Calculated properties

Calculations on RbGeB3O7 in #33 with r²SCAN yield an electron polaron coupling constant α of 3.29, an electron polaron stabilization energy of 171 meV, a conduction-band polaron mass of 1.2 m0, a Fröhlich electron-phonon coupling parameter for holes of 10.7 and an average ħω_LO of 50 meV. Calculations on Li2HgSiSe4 in #82 with PET-MAD-S 1.6 (machine-learned potential) yield a min. optical phonon freq. at Γ (imag. as negative) of 44.41 cm⁻¹. With r²SCAN, we obtain for the (001) facet of LaMgPtGe2 in #119 (terminated by a half layer of Ge, with MgPt beneath) an E_vac − E_F of 4.21 eV. With r²SCAN, we obtain for Fe2Se3 in C2/m a N(E_F) of 0.21 per eV per atom. Calculations on a vacancy on the sulfur sublattice (VS) in ordered MgTe0.25Se0.5S0.25 in #115 (in the growth limit that most favours this defect) with r2SCAN+rVV10 with HSE06 band edges yield a charge-state +2 formation energy (E_F at the VB maximum) of -0.88 eV, a charge-state +1 formation energy (E_F at the VB maximum) of 0.23 eV, a charge-state 0 formation energy (E_F at the VB maximum) of 1.43 eV, a charge-state -1 formation energy (E_F at the VB maximum) of 4.35 eV and a charge-state -2 formation energy (E_F at the VB maximum) of 7.99 eV. With HSE, we obtain for Ba4LaPt3O12 in C2/m a magnitude of the largest Pt magnetic moment within atomic spheres of 0.14 μ_B. Calculations on Mg2Ga2SeS4 in #164 with HSE yield a theoretical energy band gap of 1.34 eV. With HSE, we obtain for the hydrogen–magnesium complex (H_i–Mg_Zn) in InGaZnO4 (indium gallium zinc oxide) in #10 (ordered mixed crystal) a pairing energy for (Mg_Zn–H_i)^+ formed from Mg_Zn^0 + H_i^+ (positive means attraction) of 0.01 eV. With r²SCAN, we obtain for LaSiBO5 stillwellite in #144 (remark: signs depend on the cell's orientation) an electronic contribution to the Pockels coefficient r33 of 0.23 pm/V, an electronic contribution to the Pockels coefficient r11 of -0.28 pm/V, an electronic contribution to the Pockels coefficient r22 of -0.12 pm/V, an electronic contribution to the Pockels coefficient r51 of -0.13 pm/V, an electronic contribution to the Pockels coefficient r13 of -0.13 pm/V and an electronic contribution to the Pockels coefficient r41 of 0.00 pm/V. Calculations on BaSi6ON8 in Imm2 (at 600 K) with r²SCAN yield a lattice thermal conductivity of 7.3 W/(m K), a lattice thermal conductivity without isotope scattering of 7.4 W/(m K), a phonon thermal conductivity κ_ph in grains of size 100 nm of 6.2 W/(m K), a lattice thermal diffusivity of 2.5 mm²/s, a heat capacity at constant volume (C_v) of 2.89 MJ/(m³ K) and a C_v-weighted anharmonic phonon linewidth as % of frequency of 1.5. Calculations on CaZrSO6 in P312 with GGA-PBEsol yield a bulk modulus of 115 GPa. With r²SCAN, we obtain for SrPdGa2 in #166 a spectral position of the reflectivity minimum of 420 nm and a R_min at the reflectivity dip of 28 %. With r2SCAN + SOC, we obtain for hole carriers in CuPt2S4 in #10 (remark: The undoped crystal's own electrons and holes change the coefficient by 10 μV/K or more up to 10¹⁹ per cm³ at 600 K and up to 10²⁰ at 900 K, and the second set's often at heavier doping and lower temperature too. Those values, of which some even have their sign reversed, hang on the gap, and on giving electrons and holes the same relaxation time. r2SCAN usually makes a gap too narrow. HSE06 gives these bands a gap of 0.98 eV) a peak thermoelectric power factor per relaxation time at 300 K of 27 ×10¹⁰ W/(m K² s), a peak thermoelectric power factor per relaxation time at 600 K of 42 ×10¹⁰ W/(m K² s) and a peak thermoelectric power factor per relaxation time at 900 K of 48 ×10¹⁰ W/(m K² s). With r²SCAN, we obtain for HfRh6Sn in #123 a nearest-neighbour bond length d(Hf–Rh) of 2.77 Å, a distance between nearest rhodium atoms of 2.77 Å and a nearest-neighbour bond length d(Rh–Sn) of 2.78 Å. Calculations on the (100) facet of CsTiF4 in #129 (CsF-terminated, with F beneath, from the bulk band edges) with HSE yield a surface ionization potential (IP) of 3.59 eV. Calculations on Sb5Se5S2 in C2/m with r2SCAN+rVV10 (remark: elastically unstable) yield an elastic stiffness C44 of 1.5 GPa, an elastic stiffness C55 of 10.6 GPa, an elastic stiffness C66 of 21.1 GPa, an elastic stiffness C15 of -1.8 GPa, an elastic stiffness C25 of -1.4 GPa and an elastic stiffness C35 of -1.8 GPa. With GGA-PBEsol, we obtain for Sc2TiNbGe2 in #115 ((001) plane strained biaxially by +3%, remaining dimensions unchanged) a theoretical energy band gap of 0.00 eV. Calculations on BaCrThN4 in #11 with r²SCAN yield an absolute value of eQV_zz/h at the chromium nucleus of 15.6 MHz, a highest ν_NQR(Cr) of 7.78 MHz, an electric field gradient V_zz at Th of 31.2 ×10²¹ V/m², an EFG asymmetry (Th) of 0.70, an absolute value of eQV_zz/h at the thorium nucleus of 2344 MHz and a highest ν_NQR(Th) of 652 MHz. With r2SCAN+rVV10 and r2SCAN, we obtain for Ca3GeSe4 in #25 a wavenumber ν̃ of the most intense IR line of 198 cm⁻¹, an integrated molar absorption coefficient of the strongest IR band of 581 km/mol, a total IR intensity of 2934 km/mol and a highest polar longitudinal optical phonon frequency of 256 cm⁻¹. As measured, FePd3 (Cu3Au type, Pm-3m) has an ordered moment of 2.73 μB (for Fe, 300 K, neutron diffraction and magnetization). Calculations on FePd3 in #59 (+−+− spin arrangement) with r²SCAN yield a largest on-site spin moment of 3.545 μ_B and an energy relative to the FM-initialized state of 182.1 meV per Fe atom. Calculations on B20 RhSi in P213 with r²SCAN yield an elastic stiffness C11 of 360 GPa, an elastic stiffness C12 of 189 GPa and an elastic stiffness C44 of 103 GPa. Calculations on n-type carriers in Ca4MgF10 in #87 with r2SCAN + SOC yield a peak thermoelectric power factor per relaxation time at 300 K of 3.1 ×10¹⁰ W/(m K² s), a peak thermoelectric power factor per relaxation time at 600 K of 8.7 ×10¹⁰ W/(m K² s) and a peak thermoelectric power factor per relaxation time at 900 K of 15 ×10¹⁰ W/(m K² s). Calculations on Na2ZrSeS2 in #12 with r²SCAN yield a m_h* normal to the bc plane of 0.58 m0, a hole mass along the b-axis of 0.92 m0 and a c-axis hole effective mass of 1.8 m0. With HSE, we obtain for Hg2Cd2S3Te in P4mm (remark: doubtful: it includes the strain energy of another functional's geometry) a heat of formation of -0.28 eV/atom. With r²SCAN, we obtain for CaNiCuAs2 in I-4m2 a spectral position of the reflectivity minimum of 400 nm and a R_min at the reflectivity dip of 33 %. With HSE, we obtain for PrTbH2I4 in #187 (remark: 4f levels left out) a theoretical energy band gap of 3.53 eV. Calculations on amorphous GeTeSe (atomic ratio Ge:Te:Se = 24:11:65) with r2SCAN+rVV10 (remark: a learned potential made the glass; this method failed its lab check; its conductivities tend to be low) yield a harmonic (Allen-Feldman) thermal conductivity at 600 K of 0.129 W/(m K). Calculations on K2Zn3F8 in C2/m with r2SCAN + SOC yield a VB spin splitting of 0.00 meV, a valence-band spin-splitting coefficient α of 0.00 eV Å, a CB spin splitting of 0.00 meV and a k-linear conduction-band spin-splitting coefficient of 0.00 eV Å. Calculations on Fe6Si2B in P-62m with r²SCAN yield a net magnetization of 1.48 μ_B/atom. With r²SCAN, we obtain for Y3Sc in #44 a bare Drude plasma energy of 2.69 eV, a lowest bare plasma energy over all polarisations of 2.38 eV, an energy of the lowest plasmon mode of 11.97 eV, a localized surface plasmon resonance quality factor −ε_1/ε_2 at 633 nm of 0.00, an opaque-surface solar absorptance α_sol of 45 % and a visible light transmission (VLT) through a 10 nm film of 25 %. With r²SCAN, we obtain for Pd4Pt3Au in #12 a theoretical energy band gap of 0.00 eV. With PBEsol+DMFT at 600 K with a fixed double counting, we obtain for V3SnC in #221 (double counting: fixed, bands: pbesol, kelvin: 600) a magnetic-ion contribution to the states at the poorer edge of the DMFT gap (0 if there is no gap or a wide band sets it) of 0.00 %.